DFT-r2SCAN predicts that CaScPd2 (P4/mmm) has an energy of formation of -0.81 eV/atom.

r2SCAN+rVV10 gives La3BiN (Pm-3m) an energy of formation of -1.18 eV/atom.